At the r2SCAN+rVV10 with HSE06 band edges level, Cl_S in Ba3Sb2S7 [C2/c, No. 15] (site 8f at 0.25 0.1 0.63) (remark: further charges may be stable) shows a PL FWHM (300 K, hole capture, initial charge 0) of 0.45 eV. At the r2SCAN with HSE06 band edges level, Gd_Al in Al3O3N [R-3m, No. 166] (site 6c at 0 0 0.37) shows a FWHM at 300 K of the luminescence from electron capture by a centre of charge +1 of 0.80 eV. At the r2SCAN with HSE06 band edges level, Tb on Cd's site in K2Cd(SeO3)2 [R-3m] shows a PL FWHM (300 K, hole capture, initial charge -1) of 0.68 eV. At the r2SCAN with HSE06 band edges level, N on S's site in KNaS [Pnma] shows a PL FWHM (300 K, hole capture, initial charge -1) of 0.44 eV. At the r2SCAN with HSE06 band edges level, V_Ca in clinopyroxene CaZnGe2O6 [C2/c, No. 15] (remark: further charges may be stable) shows a FWHM at 300 K of the luminescence from electron capture by a centre of charge -1 of 0.68 eV. At the r2SCAN with HSE06 band edges level, V_Sb in 6H-perovskite Ba3MgSb2O9 shows a PL FWHM (300 K, hole capture, initial charge -2) of 0.71 eV. At the r2SCAN with HSE06 band edges level, P_Si in HP3-silicon disulfide shows a PL FWHM (300 K, hole capture, initial charge 0) of 0.61 eV. According to r2SCAN with HSE06 band edges, Fe_Sc in Sr6Sc2Al4O15 [C2, No. 5] has a PL FWHM (300 K, hole capture, initial charge -1) of 0.70 eV. At the r2SCAN+rVV10 with HSE06 band edges level, Nb_Th in thorium nitride bromide [P4/nmm, No. 129] shows a PL FWHM (300 K, hole capture, initial charge 0) of 0.43 eV. According to r2SCAN with HSE06 band edges, interstitial F in Mg2(BO3)F [Pnma] (remark: further charges may be stable) has a FWHM at 300 K of the luminescence from electron capture by a centre of charge 0 of 1.00 eV. According to r2SCAN with HSE06 band edges, Si_V in calcium pyrovanadate [C2/m, No. 12] (remark: further charges may be stable) has a FWHM at 300 K of the luminescence from electron capture by a centre of charge 0 of 0.65 eV. At the r2SCAN+rVV10 with HSE06 band edges level, Sc_Be in α-beryllium chloride shows a PL FWHM (300 K, hole capture, initial charge 0) of 0.45 eV. At the r2SCAN with HSE06 band edges level, a substitutional Tb impurity at the Ag site in AgCu$_2$PSe$_4$ [I-42m, no. 121] (remark: further charges may be stable) shows a FWHM at 300 K of the luminescence from electron capture by a centre of charge +2 of 0.23 eV. At the r2SCAN with HSE06 band edges level, F_S in CuNiSbS3 [P212121, No. 19] (site 4a at 0.21 0.13 0.91) shows a PL FWHM (300 K, hole capture, initial charge 0) of 0.22 eV. At the r2SCAN+rVV10 with HSE06 band edges level, V_Hg in ordered Mg0.25Hg0.25Cd0.5S [I-42m, No. 121] (remark: further charges may be stable) shows a FWHM at 300 K of the luminescence from electron capture by a centre of charge -1 of 0.41 eV. At the r2SCAN+rVV10 with HSE06 band edges level, V_Se in Bi2Ge2Se5 [P-3m1, No. 164] (site 2d at 1/3 2/3 0.41) (remark: further charges may be stable; By its imaginary polar vibration the perfect crystal would distort at 0 K, and these numbers are for the undistorted form) shows a PL FWHM (300 K, hole capture, initial charge +1) of 0.25 eV.